First-principles data

Compound & Space group & Method & Remark & Logarithmic volume derivative of the magnetic moment & Modulus of hydrostatic compression [GPa] \\
\hline
Sn$_{2}$Zn$_{2}$Eu & #11 & r²SCAN & - & 0.00 & 55.7 \\
PtPd$_{2}$Rh & #194 & r²SCAN & - & 3.83 & 209 \\
Pt$_{5}$Ni$_{6}$ & #1 & r²SCAN & - & 0.78 & 214 \\
SnIrCoMn & #216 & r²SCAN & - & 0.44 & 184 \\
FeBiLaCaO$_{6}$ & #7 & r2SCAN+U & - & 0.11 & 148 \\
CuNi$_{2}$Ti$_{3}$ & #65 & r²SCAN & - & 2.38 & 154 \\
Ni$_{4}$Cu$_{3}$CaO$_{12}$ & #204 & r2SCAN+U & - & 2.49 & 192 \\
SnMg$_{5}$Sc$_{6}$ & #65 & r²SCAN & - & 1.08 & 56.1 \\
RhRuMnHf & #216 & r²SCAN & - & 0.52 & 190 \\
AuPd$_{6}$Ni$_{2}$ & #12 & r²SCAN & - & 0.13 & 173 \\
Ti4VIr5 & Pmmm & r²SCAN & - & 3.18 & 248 \\
GdMg & P4/mmm & r²SCAN & - & 0.09 & 40.6 \\
Al$_{12}$V & #204 & r²SCAN & - & 1.29 & 89.5 \\
Ni$_{7}$Gd$_{3}$B$_{2}$ & #194 & r²SCAN & - & 0.29 & 143 \\
Ni$_{9}$Cr$_{2}$W & #123 & r²SCAN & - & 0.76 & 211 \\
SmCo3B2 & P6/mmm & r²SCAN & 4f moments left out & 3.08 & 200 \\
Zn$_{2}$TaTi & #123 & r²SCAN & - & 1.00 & 141 \\
Pt$_{4}$Cu$_{3}$YO$_{12}$ & #204 & r²SCAN & - & 0.35 & 230 \\
AlBa$_{5}$ & #12 & r²SCAN & - & 0.70 & 9.9 \\
Ni3Cu & Cmmm & r²SCAN & - & 0.92 & 198 \\
Cu$_{3}$Pt$_{2}$Ni$_{3}$ & #47 & r²SCAN & - & 1.32 & 204 \\
IrCoSc$_{2}$ & #225 & r²SCAN & - & 1.44 & 138 \\
BiSn$_{2}$Ba$_{8}$ & #12 & r²SCAN & - & 0.43 & 15.9 \\
Sr3LaBi4Cu2O12 & P1 & r2SCAN+rVV10 & - & -0.12 & 58.5 \\